{"formula": "CrPd5Se", "sg": "#123", "xc": "DFT (r2SCAN)", "net magnetic moment [μB/atom]": 0.00}